Computed values

At the HSE06 level, Al_Si–S_O in alpha-quartz silica shows an Eb for EF at midgap (energy released on pairing) of 0.23 eV, an Eb for EF at the CBM (energy released on pairing) of 0.23 eV and an Eb for neutral defects (energy released on pairing) of 1.92 eV.